Ti3MnN (Cmcm) | r2SCAN | d ln μ/d ln V of the magnetic moment μ 1.12 | bulk modulus 132 GPa